{"formula": "NbGaO₄", "sg": "I4̄m2", "xc": "DFT (PBEsol)", "Debye temperature (elastic) [K]": 445.7}